Simulation summary

1. mcbirneyite (copper(II) orthovanadate): r²SCAN+U, with HSE06's ε∞ wavenumber of the highest vibrational mode at the Brillouin zone center with TO–LO splitting 985 1/cm